Simulation summary

Calculations on Ta<sub>2</sub>CrCo (I4/mmm) with DFT (r2SCAN) yield a cell volume of 115.9 Å³ and a number of formula units Z of 2. With DFT (PBE), we obtain for K<sub>2</sub>PdAs<sub>2</sub> (Cmcm) a cell volume (20 atoms) of 586.2 Å³ and a volume per atom of 29.31 Å³. With WC, we obtain for HgMg3S2Se2 (P3m1) a cell volume of 200.8 Å³, a number of formula units Z of 1 and a volume per atom of 25.10 Å³. Calculations on SrCuAs (P-6m2) with BEEF-vdW yield a cell volume (Z = 1) of 70.26 Å³ and a volume per atom of 23.42 Å³. With Stillinger-Weber (force field), we obtain for Cd<sub>3</sub>HgSTe<sub>3</sub> (P3m1) a cell volume of 251.5 Å³, a number of formula units Z of 1 and a volume per atom of 31.44 Å³. With HISS, we obtain for B<sub>3</sub>P<sub>2</sub>N (P3m1) a cell volume (Z = 2) of 114.4 Å³ and a volume per atom of 9.531 Å³. Calculations on inverse perovskite Sr<sub>3</sub>SbN with hybrid DFT (HSE06) yield a cell volume (5 atoms) of 138.9 Å³ and a volume per atom of 27.78 Å³. With DFT (r2SCAN), we obtain for Ba2MgMnO6 (Fm-3m) a cell volume of 504.0 Å³, a number of atoms in the cell of 40 and a volume per atom of 12.60 Å³. Calculations on Ti<sub>3</sub>C (Cm) with DFT (r2SCAN) yield a cell volume of 2154 Å³ and a number of formula units Z of 38. With r2SCAN+rVV10, we obtain for RbAgPtBr6 (P312) a cell volume of 306.1 Å³ and a number of formula units Z of 1. Calculations on Fe<sub>3</sub>GaCd<sub>2</sub> (P4/mmm) with DFT (LDA) (remark: doubtful: it relaxed to a cell whose proportions differ from the given one's by over 8%) yield a cell volume (Z = 1) of 80.84 Å³. With hybrid DFT (HSE06), we obtain for Ti4VIn3 (I4/mmm) a cell volume of 283.7 Å³ and a number of atoms in the cell of 16. Calculations on zinc-blende ZnS (F-43m) with PBEsol+D3 yield a cell volume of 149.6 Å³ and a number of formula units Z of 4. With PET-OMAD-S (machine-learned potential), we obtain for Mg<sub>2</sub>LaAs<sub>2</sub> (P-3m1) a cell volume of 118.6 Å³ and a number of formula units Z of 1. Calculations on WSe<sub>3</sub> (Imma) with DFT (PBEsol) yield a cell volume of 359.6 Å³ and a number of formula units Z of 4. With DFT (r2SCAN), we obtain for Ti6VO12 (R-3) a cell volume (hexagonal axes) of 568.9 Å³, a number of atoms in the cell of 57 and a volume per atom of 9.980 Å³.